When La$_{2}$Y$_{2}$PTeSe$_{2}$ in Pm, no. 6 (1/1 superlattice) is calculated with DFT-r2SCAN, the DOS within ~0.4 eV of E$_{F}$ is 0.417 states/eV per atom.